{"formula": "Tl2MnSnF6", "sg": "R-3", "xc": "r2SCAN+U", "E_hull [meV atom⁻¹]": 80, "volumetric mass density [g/cm^3]": 6.64, "SOC-corrected formation energy [eV atom⁻¹]": -2.293}
{"formula": "yttrium aluminum phosphide YAl₂₆P₂₇", "sg": "F4̄3m", "case": "(110)-oriented surface", "xc": "r2SCAN meta-GGA", "surface energy σ [J/m²]": 1.01}
{"formula": "CrP₂ (chromium diphosphide)", "sg": "C2/m", "case": "holes", "xc": "r2SCAN + spin-orbit coupling", "remark": "The undoped crystal's own electrons and holes change the coefficient by 10 μV/K or more up to 10²¹ per cm³ at 300 K, up to 10²¹ at 600 K and up to 10²¹ at 900 K, and the second set's often at heavier doping and lower temperature too. Those values hang on the overlap, and on giving electrons and holes the same relaxation time. r2SCAN can close a real gap. HSE06 gives these bands no gap", "Seebeck coefficient α for a doping density of 1e+18/cm³ at 900 K [μV/K]": 16, "Seebeck coefficient α for a doping density of 1e+19/cm³ at 900 K [μV/K]": 16, "Seebeck coefficient α for a doping density of 1e+20/cm³ at 900 K [μV/K]": 16, "Seebeck coefficient α for a doping density of 1e+21/cm³ at 900 K [μV/K]": 17}
{"formula": "Ag₃Bi intermetallic", "sg": "P6₃/mmc", "xc": "r2SCAN meta-GGA", "N(EF) with SOC [per eV per atom]": 0.28}
{"formula": "hafnium aluminum carbide Hf₂AlC", "sg": "R3̄m", "xc": "r2SCAN meta-GGA", "absorptive part of the interband relative permittivity at 3 eV": 15, "absorptive part of the interband relative permittivity at 5 eV": 6.4}
{"formula": "YSbO₄", "sg": "P1̄", "xc": "r2SCAN meta-GGA", "total (electronic + ionic) dielectric constant": 13.9}
{"formula": "AgAsSe₂", "sg": "R3̄", "xc": "HSE06 hybrid DFT", "calculated smallest direct band-gap energy Eg,dir [eV]": 1.77, "calculated E_gap with SO coupling [eV]": 1.63, "expt.": "AgAsSe2 (rocksalt (B1), Fm-3m): band gap = 0.9 eV"}
{"formula": "barium copper phosphide BaCu₁₀P₄", "sg": "C2/m", "xc": "r2SCAN meta-GGA", "elastic stiffness constant C11 [GPa]": 138, "elastic stiffness constant C12 [GPa]": 68.4, "elastic stiffness constant C13 [GPa]": 72.3, "elastic stiffness constant C22 [GPa]": 179, "elastic stiffness constant C23 [GPa]": 84.0, "elastic stiffness constant C33 [GPa]": 187}
{"formula": "NiRhF6", "sg": "R-3", "xc": "r2SCAN+U", "rms vibrational amplitude of nickel along a single axis at T = 298 K [Å]": 0.083, "rms vibrational amplitude of rhodium along a single axis at T = 298 K [Å]": 0.074, "rms vibrational amplitude of fluorine along a single axis at T = 298 K [Å]": 0.106}
{"formula": "barium nickel arsenide Ba₂NiAs₂", "sg": "I4/mmm", "xc": "PET-OMat-S (machine-learned potential)", "remark": "without LO-TO splitting", "highest Γ-point phonon frequency [cm^-1]": 357}
{"formula": "Cr₂Pt₄NiPd intermetallic", "sg": "I4/mmm", "xc": "DFT (PBEsol)", "excess enthalpy over a mechanical mixture of P4/mmm CrPt₂Ni and P4/mmm CrPt₂Pd [meV atom⁻¹]": 14.10, "ν (Hill average)": 0.298, "vL (polycrystal) [km/s]": 4.981, "transverse wave speed cT in a polycrystalline solid [km/s]": 2.672, "Debye temperature ΘD from the average sound velocity [K]": 370.4}
{"formula": "RuSe₂ (ruthenium diselenide)", "sg": "Pa3̄", "xc": "r2SCAN+rVV10", "binding energy per atom relative to free atoms [eV atom⁻¹]": 4.58, "expt.": "cohesive energy = 4.59 eV per atom (heats of formation)"}
{"formula": "FePS", "sg": "P2₁/c", "xc": "r2SCAN meta-GGA", "volumetric mass density [g/cm^3]": 5.06, "energy above the convex hull of competing phases [meV atom⁻¹]": 37, "cohesive energy (E_coh) [eV atom⁻¹]": 4.13, "expt.": "density = 4.84 g/cm³ (arsenopyrite type, 298 K, X-ray density)"}
{"formula": "sodium silver gold fluoride Na₃Ag₂AuF₆", "sg": "C2/m", "xc": "r2SCAN meta-GGA", "lowest Γ-point phonon frequency excluding acoustic modes (imaginary reported as negative) [cm^-1]": 43.11, "average high-frequency dielectric constant": 3.215, "n_avg (long-wavelength limit, mean over directions)": 1.793}
{"formula": "Ca₂In₆SiGe", "sg": "Amm2", "xc": "r2SCAN meta-GGA", "remark": "doubtful", "volumetric mass density [g/cm^3]": 5.461}
{"formula": "iron manganese antimonide Fe₂MnSb", "sg": "Fm3̄m", "xc": "r2SCAN meta-GGA", "3d-projected local density of states at the Fermi level per eV per iron atom": 0.96, "3d-projected local density of states at the Fermi level per eV per manganese atom": 0.33, "5s-projected local density of states at the Fermi level per eV per antimony atom": 0.011, "5p-projected local density of states at the Fermi level per eV per antimony atom": 0.14}